Computed values

HSE12s+SOC gives orthorhombic CoNb4Rh3 (Fmm2) (remark: doubtful: it includes the strain energy of another functional's geometry) an energy of mixing from NbRh and NbCo in the Pmma structure of 16.07 meV/atom.